Calculations on trigonal Y3ZnGa2 in P-3m1 with DFT-r2SCAN yield a volume-specific absorption cross-section σ_abs/V of a small sphere in H₂O (400–700 nm) of 12 μm²/μm³ and a volume-specific absorption cross-section σ_abs/V of a small sphere in H₂O (700–1350 nm) of 3.2 μm²/μm³.